Computed values

cubic NiSi2 (111) deposited on rhombohedral Sb2Te2Se (0001) by r2SCAN+rVV10 (remark: this method failed a lab check: work of separation) → interface separation energy 0.53 J/m^2
TiMn2 (I4/mmm) by r2SCAN → lowest zone-center optical phonon frequency (negative if imaginary) 206.4 1/cm
Sr8Cu4Mn6O15S4 (C2/m) by r2SCAN → net spin moment 0.20 μB/atom
CuHg2GaTe4 (I-42m) by r2SCAN+rVV10 → energy above the convex hull 13 meV per atom, cohesive energy (E_coh) 2.56 eV per atom, mass density 7.08 g/cm³, E_form (SOC) -0.233 eV per atom
Ag2InBSe4 (I-4), conduction electrons by HSE06 + spin-orbit coupling → Seebeck coefficient S at T = 900 K and doping concentration 1e+18 cm⁻³ -386 μV K⁻¹, Seebeck coefficient S at T = 900 K and doping concentration 1e+19 cm⁻³ -199 μV K⁻¹, Seebeck coefficient S at T = 900 K and doping concentration 1e+20 cm⁻³ -69 μV K⁻¹
In4Al3P4As3 (R3m), at 0.5 GPa by r2SCAN → volume 24.3 Å³/atom
Sr2ZnAl2 (C2/m) by r2SCAN → N_4d(EF) of Sr in states/(eV·Sr atom) 0.57, N_3d(EF) of Zn in states/(eV·Zn atom) 0.011, N_3p(EF) of Al in states/(eV·Al atom) 0.70
SrCd2P2 (P-3m1), holes by HSE06 + spin-orbit coupling → Seebeck coefficient S at T = 600 K and doping concentration 1e+18 cm⁻³ 584 μV K⁻¹, Seebeck coefficient S at T = 600 K and doping concentration 1e+19 cm⁻³ 388 μV K⁻¹, Seebeck coefficient S at T = 600 K and doping concentration 1e+20 cm⁻³ 206 μV K⁻¹, Seebeck coefficient S at T = 600 K and doping concentration 1e+21 cm⁻³ 70 μV K⁻¹
Y2Cu4As5 (I4/mmm), -0.8% [110] uniaxial strain by HISS → calculated band gap Eg 0.00 eV
SrNb4O11 (P6322) by r2SCAN → mean net atomic charge of Sr from Bader analysis 1.67 e, mean net atomic charge of Nb from Bader analysis 2.91 e, mean net atomic charge of O from Bader analysis -1.21 e
Cs3K2YF9 (P-3m1) by r2SCAN → N_4d(EF) of Y in states/(eV·Y atom) 0.002, N_2p(EF) of F in states/(eV·F atom) 0.82
LuTa7O19 (P-6c2) by r2SCAN → net spin moment 0.00 μB/atom
Fe2VAl (Fm-3m), holes by r2SCAN + spin-orbit coupling (remark: The undoped crystal's own electrons and holes change the coefficient by 10 μV/K or more up to 10¹⁹ per cm³ at 300 K, up to 10²⁰ at 600 K and up to 10²⁰ at 900 K, and the second set's often at heavier doping and lower temperature too. Those values, of which some even have their sign reversed, hang on the gap, and on giving electrons and holes the same relaxation time) → Seebeck coefficient S at room temperature and doping concentration 1e+18 cm⁻³ -57 μV K⁻¹, Seebeck coefficient S at room temperature and doping concentration 1e+19 cm⁻³ 282 μV K⁻¹, Seebeck coefficient S at room temperature and doping concentration 1e+20 cm⁻³ 178 μV K⁻¹, Seebeck coefficient S at room temperature and doping concentration 1e+21 cm⁻³ 62 μV K⁻¹
Pb2AtBr3 (P3m1) by r2SCAN+rVV10 → barycentre of the filled part of the Br 4p band referenced to the valence band edge Ev -2.20 eV
Y3RhIr2Ga2Sn (Amm2) by r2SCAN → modulus of rigidity 35.5 GPa, E-modulus 97.4 GPa, Poisson's ratio σ 0.37, mass density 9.49 g/cm³, modulus of hydrostatic compression 124 GPa, elastic anisotropy index Aᵁ 0.80
rutile (TiO2), (110) facet by r2SCAN → r²SCAN adsorption energy E_ads of molecularly adsorbed H2 -0.16 eV
NaV3O6 (P63/m) by r2SCAN, quasi-harmonic to first order → mean linear thermal expansion coefficient at room temperature from r2SCAN 10.0 ppm/°C, r2SCAN average linear TEC in the range 300–1000 K 11.7 ppm/°C, r2SCAN Grüneisen parameter γ at room temperature 1.64, r2SCAN thermal pressure coefficient at room temperature 5.01 MPa/K
Pd3AgAu4 (I4/mmm) by r2SCAN → N_4d(EF) of Pd in states/(eV·Pd atom) 0.44, N_4d(EF) of Ag in states/(eV·Ag atom) 0.039, N_5d(EF) of Au in states/(eV·Au atom) 0.099
TaPd5 (C2/m) by r2SCAN (remark: metallic, and in good metals electrons carry most of the heat) → bulk/shear modulus ratio 3.04, longitudinal elastic wave velocity (vl) 4.84 km/s, transverse wave speed cT 2.31 km/s, vm 2.60 km/s, TD 313 K, κ_min 0.86 W m-1 K-1
LiSrP (R-3m) by r2SCAN → volume 26.9 Å³/atom
C11H13ClN2O5S (P-1) by r2SCAN+rVV10 → calculated band gap Eg 2.18 eV
Be4WO7 (F-43m), temperature: 300 by r2SCAN → lattice thermal conductivity κL in the c direction at room temperature from the phonon BTE with the r2SCAN functional 43.21 W m-1 K-1
La2Pd5Cu5 (Pmmm) by r2SCAN → formation energy from the elements -0.50 eV per atom
CeCo2GeN (Cmcm) by r2SCAN → average volume of cerium atoms by Bader partitioning 17.5 Å³, average volume of cobalt atoms by Bader partitioning 12.2 Å³, average volume of germanium atoms by Bader partitioning 16.0 Å³, average volume of nitrogen atoms by Bader partitioning 11.3 Å³
melt-quenched amorphous Ti0.59Si0.3Nb0.11Ox by r2SCAN with HSE06's shift (remark: a learned potential made the glass) → calculated Tauc-plot optical bandgap 4.285 eV, refractive index at 633 nm 2.058
PbHoCuSe3 (Pnma) by r2SCAN → modulus of rigidity 26.1 GPa, E-modulus 67.1 GPa, Poisson's ratio σ 0.29, mass density 7.72 g/cm³, modulus of hydrostatic compression 52.4 GPa, elastic anisotropy index Aᵁ 0.62; vs experiment: PbHoCuSe3 (orthorhombic): density = 7.827 g/cm³ (X-ray)
Ag2HgCl2Br2 (C2) by DD-PBE0 → calculated band gap Eg 3.30 eV
AuRhGe2S6 (C2/c) by r2SCAN+rVV10 → mass density 5.35 g/cm³, E_compound − E_competing phases 193 meV per atom, cohesive energy (E_coh) 3.86 eV per atom, DOS at the Fermi level 0.20 per eV per atom
C10H7F2N3O (P-1) by r2SCAN+rVV10 → modulus of rigidity 5.0 GPa, E-modulus 13.4 GPa, Poisson's ratio σ 0.35, mass density 1.65 g/cm³, modulus of hydrostatic compression 13.4 GPa, elastic anisotropy index Aᵁ 7.1
In6Se7 (P21/m), chlorine on the selenium site, Wyck. 2e, frac. coords 0.83 0.25 0.97, defect's lowest-energy growth limit by r2SCAN+rVV10 with HSE06 band edges (remark: further charges may be stable) → E_form at the VBM (q = +1) 0.03 eV, E_form at the VBM (q = 0) 0.34 eV
YB6 (Pm-3m), iridium on the yttrium site, 1/4 substitution by optB88-vdW → electronic density of states near the Fermi level (within about 0.4 eV) 0.141 states/eV per atom
Ba2HoReO6 (Fm-3m) by r2SCAN → mean net atomic charge of Ba from Bader analysis 1.58 e, mean net atomic charge of Ho from Bader analysis 2.13 e, mean net atomic charge of Re from Bader analysis 2.57 e, mean net atomic charge of O from Bader analysis -1.31 e